Calculated properties

crystal & symmetry & functional & remark & result \\
\hline
LaYAg2 & #38 & GAM & doubtful: it relaxed to a cell whose proportions differ from the given one's by over 8% & cell volume (Z = 2) 227.7 Å³ \\
Zr6CdAg & #200 & MACE-MPA-0 (machine-learned potential) & - & cell volume 170.1 Å³; number of formula units Z 1 \\
K3La2AcSe6 & #12 & r2SCAN+rVV10 & - & cell volume (Z = 2) 780.7 Å³ \\
Al2Ge & #164 & rVV10 & - & cell volume (3 atoms) 60.31 Å³ \\